Calculated properties

ordered Hf<sub>1.5</sub>Ti<sub>0.5</sub>VSi<sub>2</sub>Ge [Pmm2, #25] was studied in DFT-LDA (remark: doubtful: it includes the strain energy of another functional's geometry), where its excess enthalpy over a mechanical mixture of Cmmm Ti<sub>2</sub>VSi<sub>2</sub>Ge and Cmmm Hf<sub>2</sub>VSi<sub>2</sub>Ge equals 9.230 meV/atom.